Calculations on O1-nickel dioxide [P-3m1] (double counting: following, bands: r2scan, kelvin: 600, wavelength: 633) with r²SCAN+DMFT at 600 K with no U on the anions yield an energy gap of the paramagnetic state in the DFT+DMFT calculation of optical properties of 1.3 eV, a DMFT-calculated reflectivity R at λ = 633 nm of 44 %, an α_DMFT(λ = 633 nm) of 28.4 per μm, a photon energy at α = 5 × 10⁴ cm⁻¹ for an insulator in DMFT of 1.5 eV and an α_sol (200 nm insulator film, DMFT) of 63 %.